With r2SCAN with HSE06 band edges, we obtain for antisite germanium on the cadmium sublattice (Ge_Cd) in tetragonal CdGeN2 (I-42d, tetragonal) (host decomposition products as atomic reservoirs) (remark: further charges may be stable) an E_form (EF at midgap) of -0.31 eV.

Calculations on the sodium vacancy (V_Na) in tetragonal Na5Nd4Si4O16F (I-4, tetragonal) (2a position (0, 0, 0), optimal growth conditions for forming this defect) with r2SCAN with HSE06 band edges (remark: further charges may be stable) yield an E_form (EF at midgap) of -0.13 eV.

With r2SCAN with HSE06 band edges, we obtain for antisite sulfur on the aluminum sublattice (S_Al) in orthorhombic CaAl4S7 (Pmn21, orthorhombic) (4b (0.12 0.65 0.22), allowed μi giving the lowest defect E_form) (remark: further charges may be stable) an E_form (EF at midgap) of 1.47 eV.

Calculations on antisite antimony on the neodymium sublattice (Sb_Nd) in rhombohedral Ba2NdSbO6 (R-3, rhombohedral) (Δμ at the growth limit of lowest defect ΔHf) with r2SCAN with HSE06 band edges yield an E_form (EF at midgap) of 0.46 eV.

With r2SCAN with HSE06 band edges, we obtain for chlorine replacing sulfur (Cl_S) in vysotskite (PdS) (P42/m, tetragonal) (Δμ at the growth limit of lowest defect ΔHf) (remark: further charges may be stable) an E_form (EF at midgap) of 0.07 eV.

With r2SCAN with HSE06 band edges, we obtain for the oxygen self-interstitial (O_i) in orthorhombic CaGeO3 perovskite (Δμ at the growth limit of lowest defect ΔHf) (remark: further charges may be stable) an E_form (EF at midgap) of 3.71 eV.

With r2SCAN with HSE06 band edges, we obtain for Tb on Ag's site in AgZn2GaO4 (I-42m) (in equilibrium with the phases into which the crystal would decompose) (remark: further charges may be stable) an E_form (EF at midgap) of 0.98 eV.

With r2SCAN with HSE06 band edges, we obtain for carbon replacing arsenic (C_As) in tetragonal Zn2SnSiAs4 (I-4, tetragonal) (Δμ at the growth limit of lowest defect ΔHf) an E_form (EF at midgap) of 2.25 eV.